## AlGaCu2O4 in P-3m1, O-site F (F_O), Wyckoff position 2d (1/3, 2/3, 0.09)
r2SCAN with HSE06 band edges results
(+/0) donor level above the valence band: 2.80 eV
(+/0) donor level below the conduction band: 0.09 eV